Computed values

[r2SCAN+SOC] ordered Hf0.5Zr0.5Ge [Pmc2_1], substitutional lead on the germanium site (next to 2 Ge, 4 Hf and 3 Zr), 1 in every 16 substituted: electronic density of states near the Fermi level (within about 0.4 eV) = 0.287 states/eV per atom
[r2SCAN+rVV10 shifted to the HSE06 gap] ordered Rb0.5K2.5As [P3m1]: refractive index n (λ → ∞) = 2.55, electronic dielectric constant = 6.52, real refractive index (589 nm) = 3.27, Δn (long-wavelength limit) = 0.183, birefringence Δn at 589 nm = 0.189, threshold energy for direct absorption of 1 per micrometer = 0.87 eV
[r2SCAN] CsCl-type VRu: phonon cutoff frequency = 313 cm-1, phonon band centre = 170 cm-1, Debye temperature θD from the average phonon frequency = 327 K, widest gap in the phonon density of states = 0 cm-1, zero-point energy correction = 31.7 meV per atom, constant-volume specific heat (Cv, 298 K) = 0.308 J g⁻¹ K⁻¹
[r2SCAN] RaGa2GeS6 [P1]: energy above the convex hull = 0.0 meV per atom, cohesive energy (E_coh) = 3.99 eV/atom, theoretical density = 4.33 g/cc, energy of formation including the spin-orbit interaction = -1.110 eV/atom
[PBEsol] YLuH2O2S2 [Pm]: cell volume per atom = 15 Å³/atom
[DD-RSH-CAM] cotunnite-type calcium hydride, copper interstitial: (+3/+2) level relative to the valence band maximum = 0.24 eV, (+3/+2) level's depth below the conduction band minimum = 4.78 eV, (+2/+1) level relative to the valence band maximum = 1.40 eV, (+2/+1) level's depth below the conduction band minimum = 3.62 eV, (+1/−1) level relative to the valence band maximum = 4.24 eV, (+1/−1) level's depth below the conduction band minimum = 0.79 eV
[r2SCAN] CsNa2H3 (cesium sodium hydride) [Immm]: formation enthalpy = -0.3 eV/atom
[r2SCAN] NiPdPt4 [P4/mmm]: magnitude of the spin contribution to the nickel magnetic moment in the presence of SOC = 1.04 μB, magnitude of the spin contribution to the palladium magnetic moment in the presence of SOC = 0.27 μB, net spin magnetic moment including spin–orbit interaction = 2.34 μB per formula unit
[r2SCAN+rVV10] Ba6Si2I3Cl [C2/m]: plasma energy = 0.37 eV, vF,rms = 1.53 ×10⁵ m/s, ρλ = 611 ×10⁻¹⁶ Ω m², ħω_p,min = 0.08 eV, max. plasma freq. = 0.53 eV, product of resistivity and electron mean free path along the most favourable axis = 296 ×10⁻¹⁶ Ω m²
[r2SCAN with HSE06's shift] In0.38Zn0.37Al0.25O1.32 glass (remark: a learned potential made the glass): optical constant n at 633 nm = 1.967
[r2SCAN] Pd4Pt2Ga intermetallic [P1]: cell volume per atom = 15 Å³/atom
[r2SCAN] AgCuF3 (silver copper fluoride) [P-1]: energy above the convex hull = 0.0 meV per atom, cohesive energy (E_coh) = 3.46 eV/atom, theoretical density = 6.11 g/cc
[r2SCAN+D3(BJ)] MoSSe [Cm]: cell volume per atom = 19 Å³/atom
[PBEsol] zinc oxide (ZnO) [P4_2/mnm] (remark: doubtful): static dielectric constant κ = 10; vs experiment: ZnO (wurtzite, P63mc): static permittivity = 8.5 (averaged)
[r2SCAN+rVV10 with HSE06 band edges] RhGeTe3 [R-3], substitutional oxygen on the tellurium site: E_ZPL (hole capture, initial charge -1) = 0.41 eV, relaxation energy for hole capture in charge state -1 = 0.08 eV, Eem (radiative h⁺ capture, initial charge -1) = 0.33 eV, PL FWHM (300 K, hole capture, initial charge -1) = 0.15 eV
[r2SCAN+rVV10] La2AlGe2 (lanthanum aluminum germanide) [Immm], (130) face: WF = 3.2 eV
[vdW-DF3-opt1] Zr3AgAl3Si2 (zirconium silver aluminum silicide) [P-62m]: formation enthalpy = -0.5 eV/atom
[r2SCAN] Na4U3RuN8 (sodium uranium ruthenium nitride) [R-3m]: U 6d electron count per atom (filled states) = 1.9, centroid of the occupied U 6d PDOS (E_VBM = 0) = -4.10 eV, U 5f electron count per atom (filled states) = 2.6, centroid of the occupied U 5f PDOS (E_VBM = 0) = -2.44 eV, Ru 4d electron count per atom (filled states) = 6.7, centroid of the occupied Ru 4d PDOS (E_VBM = 0) = -1.77 eV
[r2SCAN] MgHf intermetallic [P4/nmm]: cell volume per atom = 22 Å³/atom
[r2SCAN+rVV10 with HSE06 band edges] tetragonal MgGeP2(101) deposited on tetragonal AgGaSe2(101), fit 3 (remark: this method missed its lab check): conduction band step from AgGaSe2 to MgGeP2 = 0.58 eV
[r2SCAN] ZnBeSi2N4 [I-4]: maximum thickness-shear-mode (TSM) coupling coefficient k² = 0.2 %, maximum effective transverse piezoelectric coefficient e31,f = 0.19 C m⁻², maximum energy harvesting figure of merit = 0.5 GPa
[HSE06+D3(BJ)] NbWS3Se [P3m1]: computed band-gap energy = 0.0 eV
[LDA] GeBi2Te4 [R-3m]: formation enthalpy = -0.2 eV/atom; vs experiment: formation enthalpy = -114 kJ/mol
[r2SCAN] La4SiN2 [Cmcm]: electronic DOS at the Fermi energy = 0.53 per eV per atom
[r2SCAN] YRhAg2 [P4/mmm]: interband contribution to ε2 at 0.5 eV = 29, interband contribution to ε2 at 0.75 eV = 29, interband contribution to ε2 at 1 eV = 35, interband contribution to ε2 at 1.25 eV = 34, interband contribution to ε2 at 1.5 eV = 32, interband contribution to ε2 at 2 eV = 26
[r2SCAN+rVV10] Ba2YAlS5 [Cmc21], at 300 K: phonon frequency below which 50% of the heat is carried = 43 cm-1, phonon frequency below which 90% of the heat is carried = 140 cm-1
[LDA] ordered Sn1.5Si1.5N4 [C2], +1% uniaxial strain parallel to [001]: computed band-gap energy = 1.5 eV
[vdW-DF] Na5H4F [R-3m], -0.5% biaxial strain in the (0001) plane: cell volume per atom = 14 Å³/atom
[r2SCAN] sodium hexafluorozirconate (Na2ZrF6) [P2_1/c]: energy above the convex hull = 1 meV per atom, cohesive energy (E_coh) = 5.10 eV/atom, theoretical density = 3.53 g/cc
[r2SCAN+U] Cu2NiF5 (copper nickel fluoride) [Cmcm]: Cu phonon band center = 157 cm-1, Ni phonon band center = 229 cm-1, F phonon band center = 265 cm-1
[r2SCAN] La2YbNbO6 (lanthanum ytterbium niobium oxide) [P2_1/c]: Nb–O nearest-neighbor distance = 2.06 Å, Yb–O nearest-neighbor distance = 2.27 Å, La–O nearest-neighbor distance = 2.39 Å
[r2SCAN] Ta4Ni2N (tantalum nickel nitride) [Fd-3m], neutral vacancy on the nitrogen sublattice, N-rich growth conditions: formation energy before geometry optimization = 4.41 eV, total magnetic moment change ΔM = 0.0 μB